Simulation summary

- V2H (P42): DFT (r2SCAN) volume 9.7 Å³/atom
- K2GeF6 (P-3m1, #164): DFT (r2SCAN) electronic permittivity 2.03, lowest optical vibration at Γ 87 cm⁻¹, highest vibration at Γ, with the longitudinal shift 646 cm⁻¹